{"formula": "LuMgCuAs2", "sg": "P3m1", "xc": "r2SCAN", "bulk elastic modulus [GPa]": 71}
{"formula": "titanium(III) chloride", "sg": "C2/c", "xc": "r2SCAN+U+rVV10", "bulk elastic modulus [GPa]": 18}
{"formula": "intermetallic Pd₂PtAl₆", "sg": "Immm", "xc": "r2SCAN", "bulk elastic modulus [GPa]": 127}
{"formula": "Ag2CdGeTeSe3", "sg": "P1", "xc": "r2SCAN+rVV10", "bulk elastic modulus [GPa]": 27}
{"formula": "intermetallic HoMg₂Cu₉", "sg": "P6₃/mmc", "xc": "r2SCAN", "bulk elastic modulus [GPa]": 114}
{"formula": "mercury cadmium telluride (HgCd₃Te₄)", "sg": "I4̄2m", "xc": "r2SCAN", "bulk elastic modulus [GPa]": 40}
{"formula": "PtTe", "sg": "Cmcm", "xc": "r2SCAN", "bulk elastic modulus [GPa]": 95}
{"formula": "Pb₆LaO₇Br", "sg": "Cmcm", "xc": "r2SCAN+rVV10", "bulk elastic modulus [GPa]": 31}